Calculated properties

rhombohedral Pd3Te8 (R-3, #148) by MACE-MPA-0 (machine-learned potential) -> shear modulus (Hill average) 19.42 GPa, Young's modulus (Hill average) 48.06 GPa, elastic constant C11 55.24 GPa, elastic constant C12 20.26 GPa, elastic constant C13 20.01 GPa, elastic constant C33 45.04 GPa
orthorhombic InAl2P3 (Imm2, #44) by SevenNet-0+D3(BJ) (machine-learned potential) -> shear modulus (Hill average) 31.55 GPa, Young's modulus (Hill average) 84.31 GPa, Poisson's ratio (Hill average) 0.336, Vickers hardness (empirical estimate) 4.764 GPa, longitudinal speed of sound in a polycrystal 6.205 km/s, transverse speed of sound in a polycrystal 3.082 km/s
triclinic GeB2ZrS3O3 (P1, #1) by MACE-MPA-0 (machine-learned potential) -> shear modulus (Hill average) 16.76 GPa, Young's modulus (Hill average) 41.75 GPa, Poisson's ratio (Hill average) 0.245, longitudinal speed of sound in a polycrystal 3.973 km/s, transverse speed of sound in a polycrystal 2.307 km/s, elastic Debye temperature 294.2 K
hexagonal ordered Mg6ZnIn0.5Ga1.5 (P-6, #174) by SevenNet-0 (machine-learned potential) -> shear modulus (Hill average) 9.60 GPa, Young's modulus (Hill average) 26.71 GPa, highest zone-centre vibration of the computed cell 222.3 cm⁻¹, energy of mixing from Mg6ZnGa2 and Mg6ZnIn2 in the P-62m structure 0.531 meV/atom, Poisson's ratio (Hill average) 0.391, longitudinal speed of sound in a polycrystal 4.013 km/s
Ba2GaO4 (I4/mmm) by GGA-PBEsol -> shear modulus (Hill average) 39.77 GPa, Young's modulus (Hill average) 105.1 GPa, elastic constant C11 156.1 GPa, elastic constant C12 59.46 GPa, elastic constant C13 73.13 GPa, elastic constant C33 160.8 GPa
FeNi5 (Cmmm) by SevenNet-l3i5 (machine-learned potential) -> shear modulus (Hill average) 76.95 GPa, Young's modulus (Hill average) 204.0 GPa, Poisson's ratio (Hill average) 0.325, longitudinal speed of sound in a polycrystal 5.794 km/s, transverse speed of sound in a polycrystal 2.949 km/s, elastic Debye temperature 443.4 K
Zn6S2Se3Te (P3m1) by PET-OMat-S (machine-learned potential) -> shear modulus (Hill average) 25.60 GPa, Young's modulus (Hill average) 66.60 GPa, elastic constant C11 91.05 GPa, elastic constant C12 40.89 GPa, elastic constant C13 31.84 GPa, elastic constant C33 110.4 GPa
cubic Cs2NaCrF6 (Fm-3m, #225) by GGA-PBEsol -> shear modulus (Hill average) 20.24 GPa, Young's modulus (Hill average) 52.16 GPa, elastic constant C11 60.54 GPa, elastic constant C12 31.41 GPa, elastic constant C44 25.23 GPa, largest spin moment on one atom 2.506 μB